First-principles data

| Crystal | Symmetry | System | Theory | Surface energy [J/m²] |
|---|---|---|---|---|
| cubic Cs3Ga7Ge6As4 | F-43m | (100) facet | r²SCAN+rVV10 | 0.81 |
| tetragonal Li2GeP2 | I-42d | (101) facet | r2SCAN | 0.52 |
| monoclinic CuGaTeSe | Cc | (22-3) facet | r²SCAN+rVV10 | 0.56 |
| trigonal CaBeO2 | P3_121 | (10-10) facet | r2SCAN | 1.45 |